Calculated properties

We ran r2SCAN+U+rVV10 shifted to the HSE06 gap on VLi₄I₆F (#8) and found that its refractive index (589 nm, 9° from c) is 2.25, its index of refraction at 589 nm along a principal axis tilted 11° from b is 2.38 and its refractive index (589 nm, nearly ⊥ bc plane) is 2.61. When SrCo₃P₄O₁₄ (#14) is calculated with r2SCAN+U, the NN P–O separation is 1.51 angstrom, the NN Co–O separation is 2.08 angstrom and the NN Sr–O separation is 2.57 angstrom. When KAuNpSe3 (Cmcm) is calculated with r2SCAN+rVV10, the effective density of states for holes at T = 300 K is 6.4e+19 cm⁻³, the E(VB) − E(VB−1) in the spin channel of the valence-band maximum is 0.11 eV and the depth of the opposite-spin valence-band top below the VBM is 0.01 eV. We ran HSE06+SOC on holes in Ba2PN3 (P-1) and found that its thermoelectric power (TEP) at 900 K with doping of 1e+18 per cubic centimetre is 776 μV/K, its thermoelectric power (TEP) at 900 K with doping of 1e+19 per cubic centimetre is 578 μV/K, its thermoelectric power (TEP) at 900 K with doping of 1e+20 per cubic centimetre is 380 μV/K and its thermoelectric power (TEP) at 900 K with doping of 1e+21 per cubic centimetre is 184 μV/K. When thallium bismuth telluride (#166) is calculated with DFT-PBE, the formation energy from the elements is -0.31 eV/atom. We ran MGGAC on spinel lithium molybdate and found that its average electron effective mass is 2.39 m₀. When CuLa₃GeSe₇ (#173) is calculated with r2SCANh, the calculated energy gap is 2.20 eV. As measured, CuLa3GeSe7 (P63) has a band gap of 2.0 eV (hexagonal, approximate value). We ran r2SCAN+rVV10 on Sn₂CdBeAs₄ (#121) and found that its one-dimensional r.m.s. amplitude of vibration of beryllium atoms at 298 K is 0.105 angstrom, its one-dimensional r.m.s. amplitude of vibration of cadmium atoms at 298 K is 0.117 angstrom, its one-dimensional r.m.s. amplitude of vibration of tin atoms at 298 K is 0.096 angstrom and its one-dimensional r.m.s. amplitude of vibration of arsenic atoms at 298 K is 0.095 angstrom. We ran r2SCAN+rVV10 on bilayer IrTe₂ (remark: this method failed a lab check: work of separation) and found that its separation energy per unit area is 0.817 J/m². When Fe₂TaSc (#123) is calculated with DFT-r2SCAN, the Ta quadrupolar coupling magnitude is 687 MHz, the highest ν_NQR(Ta) is 147 MHz, the principal component of the electric field gradient at the iron site is -0.25 ×10²¹ V/m² and the η_Q(Fe) is 0.00. We ran DFT-r2SCAN on CuCo₂Ge (#139) and found that its NN Co–Cu separation is 2.46 angstrom and its NN Co–Ge separation is 2.46 angstrom. We ran DFT-r2SCAN on Pd₅CaB₂ (#71) and found that its B quadrupolar coupling magnitude is 0.983 MHz and its highest ν_NQR(B) is 0.492 MHz. When n-type carriers in Bi2Te3-type indium(III) telluride (#166) is calculated with r2SCAN+SOC (remark: The undoped crystal's own electrons and holes change the coefficient by 10 μV/K or more up to 10²¹ per cm³ at 300 K, up to 10²¹ at 600 K and up to 10²¹ at 900 K, and the second set's often at heavier doping and lower temperature too. Those values, of which some even have their sign reversed, hang on the overlap, and on giving electrons and holes the same relaxation time. r2SCAN can close a real gap. HSE06 gives these bands no gap), the (PF/τ)_max (600 K) is 0.55 ×10¹⁰ W/(m K² s) and the (PF/τ)_max (900 K) is 1.9 ×10¹⁰ W/(m K² s). We ran r2SCAN+rVV10 on C₁₂H₂₁NO (#4) and found that its electron effective mass along [010] is 1.6 m₀, its effective mass m_n* for electrons 2° away from the a axis is 2.6 m₀ and its electron effective mass at 2° from the normal to the ab plane is 29 m₀. We ran DFT-r2SCAN on MoAlCa₂O₅ (#9) and found that its average spin moment per Mo atom including induced moments is 2.7 μB. When Fe₃Se₃S (#166) is calculated with DFT-HSE06, the net spin moment is 1.71 μB per atom.